DFT results

r2SCAN meta-GGA predicts that CsRbSbF5 (Cmcm) has a mean electron effective mass of 1.30 electron masses.
r2SCAN meta-GGA gives K2LiAgF6 (Fm-3m) a mean electron effective mass of 5.30 electron masses.